Formula	Symmetry	Functional	Maximum ρλ over the transport axes [×10⁻¹⁶ Ω m²]
Y4ScRu5	P4/mmm	r2SCAN	10.3